Calculated properties

## Mg3Cu2Mn3 (Immm)
PBEsol results
remark: another spin order may be lower
total magnetic moment: 10.37 μB per formula unit

## NbZrLaO6 (P312)
PBE0 results
net moment per formula unit: 0.00 μB

## TiNiF6 (R-3)
r2SCAN+U results
magnetic moment: 0.00 μB/formula unit

## ScTe2 (Pa-3)
r2SCAN+rVV10 results
remark: the magnetic order is undecided
total spin moment: 0.50 μB per formula unit

## Sn2K3CsCl8 (P1)
r2SCAN+rVV10 results
total magnetic moment: 0.00 μB/formula unit

## double perovskite MnCoY2O6
HSE06 results
remark: other calculations of this phase find no net moment
total magnetic moment per formula unit: 6.0 μB

## BaScB2O6 (R-3)
r2SCAN results
total spin moment per formula unit: 1.0 μB

## Al2SiO5 (P42/mnm)
r2SCAN results
magnetic moment: 0.00 μB/formula unit